Computed values

[r2SCAN+rVV10] amorphous Si-doped In2O3 (12 cation % Si) (remark: a learned potential made the glass): density ρ = 6.35 g/cm3
[r2SCAN+rVV10] amorphous Si94Y6 oxynitride with 48% N (remark: a learned potential made the glass): density ρ = 2.90 g/cm3
[r2SCAN+rVV10] amorphous silver-gallium-germanium-selenium (20 at.% Ag, 19 at.% Ga, 27 at.% Ge and 34 at.% Se) (remark: a learned potential made the glass): density ρ = 5.90 g/cm3
[DFT-r2SCAN] GeSnO4 (C2), at p = 5 GPa: density ρ = 5.114 g/cm3, avg. NN distance rNN = 1.792 Å, shortest bond length from O to its first coordination sphere = 1.708 Å, largest O–ligand distance in the first coordination shell = 2.073 Å, relative volume change = -27.12 %
[DFT-r2SCAN] Be2SnGeP4 (I-4): density ρ = 3.70 g/cm3, signed distance to the hull of all other phases (positive above) = 15 meV atom⁻¹, E_coh = 3.84 eV/atom
[r2SCAN+rVV10] Al4GeSe3S (P1): density ρ = 3.52 g/cm3, signed distance to the hull of all other phases (positive above) = 7 meV atom⁻¹, E_coh = 4.18 eV/atom
[DFT-r2SCAN] Ru2PtNiAl4 (P4mm): density ρ = 8.887 g/cm3, avg. NN distance rNN = 2.533 Å, a-axis lattice constant = 3.017 Å, c-axis length = 11.57 Å, average Pt-site bond length (14 nearest neighbors) = 2.787 Å
[r2SCAN+rVV10] amorphous P5Se51S44 (remark: a learned potential made the glass): density ρ = 3.19 g/cm3
[DFT-r2SCAN] Rh2NiAl (P4/mmm): density ρ = 9.47 g/cm3
[DFT-PBEsol] Pt2ZnGe2 (P-3m1): density ρ = 12.02 g/cm3, avg. NN distance rNN = 2.554 Å, a-axis lattice constant = 4.305 Å, c-axis length = 5.174 Å, average Ge-site bond length (11 nearest neighbors) = 2.833 Å
[DFT-r2SCAN] Fe4CoAl4Ge (P4/m): density ρ = 6.32 g/cm3, E_coh = 4.34 eV/atom, Fermi-level density of states = 0.379 per eV per atom
[DFT-r2SCAN] Ba2SnF8 (C2/m): density ρ = 4.48 g/cm3